We ran GGA-PBEsol on PrNiSi2 (space group Cmcm) and found that its shear modulus is 74 GPa and its Young's modulus is 186 GPa.
We ran r2SCAN+rVV10 on MgHg2CdTe4 (space group I-42m) and found that its shear modulus is 13.2 GPa, its Young's modulus is 35.8 GPa, its Poisson ratio is 0.36, its density is 6.33 g/cm³, its hydrostatic bulk modulus is 41.6 GPa and its universal anisotropy index is 1.1.
We ran r2SCAN+rVV10 on YAgP2Se6 (space group P-31c) and found that its shear modulus is 13.6 GPa, its Young's modulus is 34.8 GPa, its Poisson ratio is 0.28, its density is 4.77 g/cm³, its hydrostatic bulk modulus is 23.0 GPa and its universal anisotropy index is 1.3.
When BiCrO3 (space group C2/c) is calculated with r2SCAN+U, the shear modulus is 83 GPa and the Young's modulus is 208 GPa.
When PrRh6Ge4 (space group P-6m2) is calculated with r²SCAN, the shear modulus is 84 GPa and the Young's modulus is 220 GPa.
We ran r²SCAN on AgAu5Sb6 (space group C2/m) and found that its shear modulus is 21.1 GPa, its Young's modulus is 58.6 GPa, its Poisson ratio is 0.38, its density is 10.8 g/cm³, its hydrostatic bulk modulus is 84.7 GPa and its universal anisotropy index is 6.6.
When Zr8Sn4CN3 (space group P-3m1) is calculated with r²SCAN, the shear modulus is 80.1 GPa, the Young's modulus is 203 GPa, the Poisson ratio is 0.27, the density is 7.47 g/cm³, the hydrostatic bulk modulus is 145 GPa and the universal anisotropy index is 0.10.
When LiGe2N3 (space group Cmc21) is calculated with r²SCAN, the shear modulus is 94.6 GPa, the Young's modulus is 230 GPa, the Poisson ratio is 0.22, the density is 4.86 g/cm³, the hydrostatic bulk modulus is 135 GPa and the universal anisotropy index is 0.13.
We ran r²SCAN on Os4Al13 (space group C2/m) and found that its shear modulus is 88.9 GPa, its Young's modulus is 225 GPa, its Poisson ratio is 0.27, its density is 7.11 g/cm³, its hydrostatic bulk modulus is 160 GPa and its universal anisotropy index is 0.39.
When Ta2Mn3Ge (space group P63/mmc) is calculated with r²SCAN, the shear modulus is 118 GPa and the Young's modulus is 290 GPa.
When CaAg2Ga2 (space group I4/mmm) is calculated with r²SCAN, the shear modulus is 18.2 GPa, the Young's modulus is 50.2 GPa, the Poisson ratio is 0.38, the density is 6.41 g/cm³, the hydrostatic bulk modulus is 65.4 GPa and the universal anisotropy index is 1.2.
We ran r²SCAN on CaLaNi4Ge4 (space group P4/mmm) and found that its shear modulus is 42.7 GPa, its Young's modulus is 113 GPa, its Poisson ratio is 0.32, its density is 6.93 g/cm³, its hydrostatic bulk modulus is 104 GPa and its universal anisotropy index is 0.27.